Calculated properties

Crystal	Symmetry	System	Method	Remark	Result
Ca4YPd5	P4/mmm, tetragonal	-	DFT-r2SCAN	-	states at the Fermi level per eV per atom of its element (Ca 3d) 0.26; states at the Fermi level per eV per atom of its element (Y 4d) 0.60; states at the Fermi level per eV per atom of its element (Pd 4d) 0.13
ZrZnV	Fd-3m, cubic	configurationally random alloy	DFT-r2SCAN	-	mixing energy 15.8 meV/atom; interaction parameter 0.095 eV per shared site; density 6.78 g/cm³; volume above Vegard's law 0.0 %
TaNb4Se2S2	C2/m	-	rev-vdW-DF2	doubtful: it includes the strain energy of another functional's geometry	formation energy -0.83 eV/atom
Ti11Co4Ga9	Cmmm, orthorhombic	-	DFT-r2SCAN	-	field gradient Vzz (Co) 5.80 ×10²¹ V/m²; field gradient's asymmetry (Co) 0.08; quadrupole coupling size (Co) 58.9 MHz; highest NQR line (Co) 12.6 MHz
Ca2MgBi2	Cmc21, orthorhombic	conduction electrons	HSE06 with spin–orbit coupling	-	highest power factor over relaxation time (with a coefficient of at least 100 microvolt per K, 900 K) 19 ×10¹⁰ W/(m K² s)
VMo2CrO6	R3, rhombohedral	Mn(Cr), site fraction 1/4	DFT-PBEsol	-	theoretical gap between filled and empty levels 0.000 eV
Y5PSe4	I4/mmm	-	DFT-r2SCAN	-	unscreened plasma energy of free electrons 4.64 eV; least unscreened plasma energy over polarisations 3.19 eV; lowest plasmon 2.26 eV; width of clear window above plasmon 0.00 eV; plasmonic quality −ε1/ε2 at 633 nm 0.71; sunlight absorbed by an opaque piece 44 %
In3Ga9Al2	Immm, orthorhombic	-	DFT-r2SCAN	-	absorption of a small sphere in water (400 to 700 nm) 3.5 μm²/μm³; absorption of a small sphere in water (700 to 1350 nm) 1.1 μm²/μm³
Bi2CuS3	P-1	-	r²SCAN+rVV10	-	electron effective mass 0.65 m_e
crystalline TaTiN2 electrode on HfO2	-	-	DFT-r2SCAN	a learned potential made the glass	work function of the parted electrode 2.850 eV; unrelaxed work of separation 2.117 J/m²
TeSe2	R-3m	-	r²SCAN+rVV10	-	nearest neighbours (Te–Se) 2.82 Å
In2SnGeTe4	P2/m	-	PET-OMat-S (machine-learned potential)	-	lowest optical phonon at the zone centre (negative if imaginary) 37.67 cm⁻¹
SrSnOTe	Pbcm, orthorhombic	-	r²SCAN+rVV10	-	energy above hull 131 meV/atom; cohesive energy 4.36 eV/atom; density 5.27 g/cm³; formation energy with spin-orbit coupling -1.659 eV/atom
La5Ga2Bi2	Cmce	-	r²SCAN+rVV10	-	volume 32.3 Å³/atom
ZrS3	P21/m	+2% uniaxial strain along [100]	HSE06+D3	-	lowest optical phonon at the zone centre (negative if imaginary) 76.74 cm⁻¹
Co2Fe0.75Mn0.25Al	Fm-3m, cubic	configurationally random alloy	DFT-r2SCAN	-	mixing energy -3.5 meV/atom; interaction parameter -0.076 eV per shared site; net spin moment 1.21 μB/atom; density 7.34 g/cm³; volume above Vegard's law 0.0 %
ErPdTl	P-62m, hexagonal	-	DFT-r2SCAN	-	states at the Fermi level per eV per atom of its element (Er 5d) 0.98; states at the Fermi level per eV per atom of its element (Pd 4d) 0.18; states at the Fermi level per eV per atom of its element (Tl 6s) 0.032; states at the Fermi level per eV per atom of its element (Tl 6p) 0.77
K3SrPu2O9	Cm, monoclinic	-	r²SCAN shifted to the HSE06 gap	-	refractive index at long wavelengths 2.07; electronic permittivity 4.27; refractive index at 589 nm 2.17; birefringence at long wavelengths 0.061; birefringence at 589 nm 0.080; onset of direct absorption at 1 per μm 2.60 eV
YCoZn4	F-43m, cubic	7.5 GPa	rSCAN	-	electron effective mass 0.73 m_e
Ba2Zn2SiGe	P-6m2	on the lattice of Ba2Zn2SiSn	DFT-r2SCAN	-	lowest optical phonon at the zone centre (negative if imaginary) 59.79 cm⁻¹
P63/mmc Re(10-10) on P63/mmc ZrNi3(0001)	-	-	r²SCAN+rVV10	-	work of separation 5.23 J/m²; shortest distance across 2.51 Å; contact potential 0.136 eV
Tl2PbSiTe4	I-42m	-	DFT-HSE06	-	theoretical band gap 1.05 eV
H-LaBO3	-	evaluated at temperature T = 300 K	DFT-r2SCAN	-	median free path (heat carriers) 9.5 nm; median speed (heat carriers) 2.7 km/s; median lifetime (heat carriers) 3.1 ps
In3Ga3SSe5	Cm, monoclinic	under biaxial strain of +1.5% in the (001) plane	r²SCAN+D3(BJ)	-	longest distance from S to its first shell of neighbours 2.402 Å; strain normal to the (001) plane -0.625 %
Mn4O7	R-3, rhombohedral	-	r²SCAN+U	-	shear modulus 33 GPa; Young's modulus 89.5 GPa
BaTiO3(100) (P4mm) covered by MgBr2(0001) (P-3m1)	-	-	r²SCAN+rVV10	-	work of separation 0.274 J/m²; shortest distance across 3.16 Å; interface dipole -0.244 eV
Mn3Co	P4/mmm, tetragonal	-	DFT-r2SCAN	-	plasma frequency 3.67 eV; rms Fermi velocity 3.18 ×10⁵ m/s; resistivity times mean free path 12.4 ×10⁻¹⁶ Ω m²; lowest plasma frequency 3.55 eV; highest plasma frequency 3.73 eV; resistivity times mean free path along best axis 12.3 ×10⁻¹⁶ Ω m²
KSbO3-type La3Ir3O11	-	neutral V(Ir), iridium chemical potential at its upper limit	DFT-r2SCAN	-	unrelaxed formation energy 6.00 eV
KHF	C2/m, monoclinic	-	r²SCAN+rVV10	-	energy above hull 50 meV/atom; cohesive energy 3.31 eV/atom; density 1.95 g/cm³
C13H3BBr6F2N2S	P-1, triclinic	-	r²SCAN+rVV10	-	electrons per atom (filled shells, F 2p) 5.5; band centre from the valence band top (filled shells, F 2p) -5.10 eV
C8H7SbTe2	P21, monoclinic	under biaxial strain of -1% in the (001) plane	rVV10	-	energy relative to the unstrained cell 0.360 meV/atom; mean in-plane stress, positive in tension -0.408 GPa
USCl9	P212121, orthorhombic	-	r²SCAN+rVV10	-	volume 28.1 Å³/atom